Computed values

formula, symmetry, method, result
Ba₃FeO₇V, "I4mm, No. 107", PBE+U, cell volume (24 atoms) 352.1 Å³
I₂S₂Ti, "C2/m, No. 12", PET-OMat-S+D3(BJ) (machine-learned potential), cell volume 543.1 Å³; number of formula units Z 4; volume per atom 27.15 Å³
AlAgZn, P-6m2, r2SCAN, cell volume 48.61 Å³; number of formula units Z 1
Ho₆Ni₂Sn, "Immm, No. 71", r2SCAN, cell volume 891.0 Å³; number of atoms in the cell 36; volume per atom 24.75 Å³
scandium orthoniobate (ScNbO₄), "I4₁/a, No. 88", PBEsol, cell volume (Z = 4) 258.1 Å³
HgTe₃Zn₂, "P6₃mc, No. 186", PBE+D3(BJ), cell volume (Z = 2) 362.9 Å³
B₂CsNbO₆, "Pmn2₁, No. 31", optB86b-vdW, cell volume 293.4 Å³; number of formula units Z 2
As₂LaSc, "R3̄m, No. 166", r2SCAN, cell volume (hexagonal axes) 299.4 Å³; number of formula units Z 3; volume per atom 24.95 Å³
Co₄LaMg, "P6₃mc, No. 186", r2SCAN, cell volume 186.2 Å³; number of formula units Z 2; volume per atom 15.52 Å³
wurtzite magnesium monoxide, -, r2SCAN, cell volume (Z = 2) 46.93 Å³
InNNd₃, "Pm3̄m, No. 221", MACE-MPA-0 (machine-learned potential), cell volume (5 atoms) 125.7 Å³
Mg₂PbSe₄Sn, "P2/m, No. 10", r2SCAN, cell volume (Z = 1) 196.7 Å³
full-Heusler Co₂MnSi, -, MACE-MPA-0 (machine-learned potential), cell volume (Z = 4) 176.2 Å³
Hf₄In₅Zn, "P4/mmm, No. 123", vdW-DF3-opt2, cell volume 208.7 Å³; number of formula units Z 1
AlO₁₀RbTh₂Ti₂, "P2₁/c, No. 14", r2SCAN, cell volume (Z = 2) 430.1 Å³; volume per atom 13.44 Å³
Si₇Ti₄Zn, "I4̄m2, No. 119", r2SCAN, cell volume 343.9 Å³; number of atoms in the cell 24
GaPd, "P2₁3, No. 198", r2SCAN, cell volume 118.0 Å³; number of formula units Z 4
Al₂In₃P₄Sb, "Imm2, No. 44", r2SCAN, cell volume (20 atoms) 503.5 Å³; volume per atom 25.17 Å³
MgSc₆Zn₅, "Immm, No. 71", r2SCAN, cell volume 459.1 Å³; number of formula units Z 2
Cd₂GeP₄Si, "I4̄, No. 82", r2SCAN, cell volume 349.3 Å³; number of formula units Z 2; volume per atom 21.83 Å³
GeLaNPd, "P4/nmm, No. 129", PBEsol, cell volume (Z = 2) 136.9 Å³
stishovite (SiO2), P42/mnm, PBE, cell volume (6 atoms) 48.83 Å³
NaMn2PbF9, C2/c, PBE+U, cell volume (52 atoms) 737.4 Å³; volume per atom 14.18 Å³
lanthanum disilicide (LaSi₂), "P4₃32, No. 212", rVV10, cell volume (12 atoms) 272.3 Å³
CoMg₄NiSc₄, "Cmmm, No. 65", PBEsol, cell volume 391.8 Å³; number of formula units Z 2; volume per atom 19.59 Å³
GaMgRu, "I4mm, No. 107", SevenNet-0 (machine-learned potential), cell volume (Z = 2) 96.94 Å³
RbBr, F-43m, revPBE+D3(BJ), cell volume (8 atoms) 476.0 Å³; volume per atom 59.49 Å³
BiCs₆Sb₅Sn₂, "P1, No. 1", r2SCAN, cell volume (14 atoms) 643.7 Å³
BaCo₃O₆Sr₂, "C2, No. 5", rigid-ion Morse (force field), cell volume 385.5 Å³; number of formula units Z 2
In₂Mg₉O₁₂, "P3̄m1, No. 164", r2SCAN, cell volume (Z = 3) 712.1 Å³
BBaF₂GaO₃, "P6̄2c, No. 190", r2SCAN, cell volume (16 atoms) 198.6 Å³
CTa₇, "C2/m, No. 12", r2SCAN, cell volume (96 atoms) 1587 Å³; volume per atom 16.53 Å³